Crystal	Symmetry	Method	Result
ScBeSi	P-6m2	DFT (PBEsol)	logarithmically averaged phonon energy ħω_log 32.8 meV; λ<sub>ep</sub>⟨(ħω)²⟩ 401 meV²
Ti<sub>3</sub>Nb<sub>3</sub>HgIn	R3, no. 146	DFT (PBEsol)	logarithmically averaged phonon energy ħω_log 14.0 meV; clean-limit London penetration depth 97 nm; clean-limit coherence length 8 nm; superconducting gap anisotropy on the Fermi surface 50 %; λ<sub>ep</sub>⟨(ħω)²⟩ 359 meV²
CsPtPb	P21/m	DFT (PBEsol)	logarithmically averaged phonon energy ħω_log 5.6 meV; clean-limit London penetration depth 88 nm; clean-limit coherence length 1188 nm; λ<sub>ep</sub>⟨(ħω)²⟩ 30 meV²
YRh<sub>3</sub>B<sub>2</sub>	P6/mmm, no. 191	DFT (PBEsol)	logarithmically averaged phonon energy ħω_log 14.7 meV; clean-limit London penetration depth 51 nm; clean-limit coherence length 178 nm; superconducting gap anisotropy on the Fermi surface 102 %; λ<sub>ep</sub>⟨(ħω)²⟩ 395 meV²
Y3Sc6Tl2PbC3	P4/mmm	DFT (PBEsol)	logarithmically averaged phonon energy ħω_log 26.2 meV; λ<sub>ep</sub>⟨(ħω)²⟩ 145 meV²
Ti<sub>2</sub>Be<sub>2</sub>Ge	Cmmm, no. 65	DFT (PBEsol)	logarithmically averaged phonon energy ħω_log 25.3 meV; λ<sub>ep</sub>⟨(ħω)²⟩ 304 meV²
B2 ScPt	-	DFT (PBEsol)	logarithmically averaged phonon energy ħω_log 6.1 meV; clean-limit London penetration depth 36 nm; clean-limit coherence length 207 nm; superconducting gap anisotropy on the Fermi surface 79 %; λ<sub>ep</sub>⟨(ħω)²⟩ 88 meV²
Nb<sub>3</sub>Re<sub>3</sub>Si<sub>2</sub>B	P-62m, no. 189	DFT (PBEsol)	logarithmically averaged phonon energy ħω_log 19.8 meV; clean-limit London penetration depth 100 nm; clean-limit coherence length 34 nm; superconducting gap anisotropy on the Fermi surface 30 %; λ<sub>ep</sub>⟨(ħω)²⟩ 435 meV²